Calculated properties

Q: What does r2SCAN+D3(BJ)-ATM give for AgNCO (space group No. 11)?
A: The unit-cell volume (Z = 2) is 114.8 Å³.